First-principles data

Task: estimate the r²SCANh result for Bi2Ti2O7 (P21, #4).
Answer: unit-cell volume 560.1 Å³, number of atoms in the cell 44 and volume per atom 12.73 Å³

Task: estimate the r²SCAN result for MoGeSi (P4/nmm, #129).
Answer: unit-cell volume 90.00 Å³ and number of formula units Z 2

Q: What does GGA-PBEsol give for Sr2Au3As (Fmmm, #69)?
A: The unit-cell volume (48 atoms) is 1169 Å³.

Q: What does r²SCAN give for BaYPd2Ga2 (P-3m1, #164)?
A: The unit-cell volume (Z = 1) is 141.2 Å³.